CoNiAgIr (space group Pmm2) was studied in PBEsol+DMFT, where its electronic heat capacity coefficient γ equals 61.76 mJ/(mol K²).
HfTiTe4 (space group P2/m) (at 1.5 GPa) was studied in PBEsol+DMFT, where its electronic heat capacity coefficient γ equals 5.328 mJ/(mol K²).
NiZnAs (space group F-43m) was studied in PBEsol+DMFT, where its electronic heat capacity coefficient γ equals 3.168 mJ/(mol K²).
Within PBEsol+DMFT, Co3Cu (space group Pmmn) is found to have an electronic heat capacity coefficient γ of 101.28 mJ/(mol K²).
Within PBEsol+DMFT, PdAu (space group Pm-3m) (superlattice with a 1 + 1 repeat) is found to have an electronic heat capacity coefficient γ of 2.924 mJ/(mol K²).
Within PBEsol+DMFT, TaNbC₂ (space group Pmmn) is found to have an electronic heat capacity coefficient γ of 2.988 mJ/(mol K²).
Ti₂Cl₃Br₃ (space group Amm2) was studied in PBEsol+DMFT, where its electronic heat capacity coefficient γ equals 33.520 mJ/(mol K²).
CdPt₄PdSb (space group P4/mmm) was studied in PBEsol+DMFT, where its electronic heat capacity coefficient γ equals 5.390 mJ/(mol K²).